DFT results

Task: estimate the DFT (r2SCAN) result for perovskite SrBiO₃.
Answer: clamped-ion permittivity ε∞ computed with the r2SCAN functional 6.97

Task: estimate the r2SCAN+U result for La2 Mg1 Mo1 O6 (P-1).
Answer: elastic constant C11 230 GPa, elastic constant C12 106 GPa, elastic constant C13 113 GPa, elastic constant C22 239 GPa, elastic constant C23 112 GPa and elastic constant C33 268 GPa

Q: What does r2SCAN+rVV10 give for K1 Pa1 Pd1 Te3 (Cmcm)?
A: The mean Bader effective charge QB of K is 0.80 e, the mean Bader effective charge QB of Pd is -0.38 e, the mean Bader effective charge QB of Pa is 1.87 e and the mean Bader effective charge QB of Te is -0.76 e.

Task: estimate the r2SCAN + spin-orbit coupling result for holes in Cu2 Ge1 Hg1 Se2 Te2 (C2) (remark: The undoped crystal's own electrons and holes change the coefficient by 10 μV/K or more up to 10¹⁹ per cm³ at 300 K, up to 10²⁰ at 600 K and up to 10²⁰ at 900 K, and the second set's often at heavier doping and lower temperature too. Those values, of which some even have their sign reversed, hang on the overlap, and on giving electrons and holes the same relaxation time. r2SCAN can close a real gap. HSE06 gives these bands a gap of 0.34 eV).
Answer: maximum PF/τ at room temperature with a Seebeck coefficient of at least 100 μV/K in magnitude 4.1 ×10¹⁰ W/(m K² s) and maximum PF/τ at 600 K with a Seebeck coefficient of at least 100 μV/K in magnitude 25 ×10¹⁰ W/(m K² s)

Q: What does r2SCAN+rVV10 with HSE06 band edges give for S vacancy in KLaS2 (R-3m) (in the growth that favours it most) (remark: further charges may be stable)?
A: The defect formation energy at the valence band maximum (q = +2) is -3.80 eV, the defect formation energy at the valence band maximum (q = +1) is -1.77 eV and the defect formation energy at the valence band maximum (q = 0) is 1.46 eV.

Q: What does r2SCAN+U give for Al1 Cr1 La2 O6 (C2/m) (T/K = 300)?
A: The median MFP of heat-carrying phonons is 12 nm, the median group velocity vg of the heat carriers is 3.2 km s⁻¹ and the median phonon lifetime (heat-carrying modes) is 4.1 ps.

Task: estimate the r2SCAN+rVV10 with HSE06 band edges result for single-layer PtSe₂ contacted by NiAl (110) (remark: this method failed a lab check: a barrier's change between two contacts, against spectra).
Answer: Schottky barrier height for electrons 1.025 eV and Schottky barrier height for holes 0.716 eV

Task: estimate the hybrid DFT (HSE06) result for Na1 O12 Sb3 Sr4 (P2₁/c).
Answer: theoretical band gap Eg 4.08 eV

Q: What does DFT (r2SCAN) give for a TiCr₂/AlGaAs₂ (110) Schottky junction?
A: The interface energy per unit area is 0.52 J/m2.

Q: What does r2SCAN shifted to the HSE06 gap give for H1 K1 O5 Si2 (C2/m)?
A: The refractive index (589 nm, 54° from c) is 1.49, the refractive index along the b axis at 589 nm is 1.50 and the RI at 589 nm (vibration direction 20° from a) is 1.53.
Experimentally, H1 K1 O5 Si2 (phase not stated) has a refractive index of 1.48.

Q: What does r2SCAN+rVV10 give for Cs2 I6 Se1 (Fm-3m)?
A: The formation energy is -0.85 eV per atom.

Q: What does DFT (r2SCAN) give for CaBi2SnO6 (R3) (-0.5% uniaxial strain along [11-20])?
A: The theoretical minimum direct energy gap is 3.594 eV.

Q: What does DFT (r2SCAN) give for Mn1 P4 Ru1 (P2/m) (remark: doubtful)?
A: The K0 is 139 GPa.

Q: What does DFT (LDA) give for a neutral S vacancy (next to 2 O) in K2 O5 S2 (P2₁/m) (36 atoms/cell)?
A: The theoretical largest energy gap near the Fermi level is 2.646 eV and the theoretical E_gap (HOMO-LUMO) is 2.646 eV.

Task: estimate the DFT (r2SCAN) result for Sc8SbTe3 (Pm).
Answer: net spin magnetic moment including spin–orbit interaction 1.02 μB per formula unit

Task: estimate the DFT (r2SCAN) result for S24 Ti13 (P-1).
Answer: elastic constant C45 -5.8 GPa, elastic constant C46 3.7 GPa and elastic constant C56 0.4 GPa

Q: What does DFT-PBEsol give for Bi2 Eu1 I1 O4 (P4/mmm)?
A: The formation energy is -1.83 eV per atom.

Task: estimate the MN15-L result for L12 Fe₃Ga (Pm-3m) (-2.25% [111] uniaxial strain, lateral dimensions fixed).
Answer: theoretical band gap Eg 0.00 eV

Task: estimate the r2SCAN + spin-orbit coupling result for electrons in cubic NaClO₃ (remark: The electrons are so heavy that they may hop rather than move in bands, which the calculation assumes).
Answer: S at carrier concentration 1e+18 cm⁻³ and T = 300 K -812 μV/K, S at carrier concentration 1e+19 cm⁻³ and T = 300 K -613 μV/K, S at carrier concentration 1e+20 cm⁻³ and T = 300 K -415 μV/K and S at carrier concentration 1e+21 cm⁻³ and T = 300 K -215 μV/K

Task: estimate the r2SCAN+U result for Bi2 Fe1 O6 Sn1 (P2₁/c).
Answer: formation energy -1.54 eV per atom

Q: What does r2SCAN+U give for Ba1 Cu1 Na2 O8 V2 (C2/c)?
A: The principal component of the electric field gradient at the sodium site is -0.95 ×10²¹ V/m², the electric field gradient asymmetry η at the sodium nucleus is 0.24, the magnitude of CQ(Na) is 2.38 MHz, the highest-frequency Na NQR line is 1.20 MHz, the principal component of the electric field gradient at the barium site is -11.6 ×10²¹ V/m² and the electric field gradient asymmetry η at the barium nucleus is 0.07.

Q: What does DFT (r2SCAN) give for delafossite LaCuO₂ (T/K = 600)?
A: The κL,a is 5.2 W m-1 K-1, the b-axis lattice thermal conductivity is 5.2 W m-1 K-1 and the lattice part of the thermal conductivity along c is 7.4 W m-1 K-1.

Q: What does MS2 give for delafossite CuInO₂ (R-3m)?
A: The formation energy is -1.10 eV per atom.

Task: estimate the DFT (r2SCAN) result for a (10-1) slab of Fe1 O4 Ru1 (P2₁/c) (terminated by 2 O over FeRu, from the bulk band edges).
Answer: E_vac − E_VBM 6.96 eV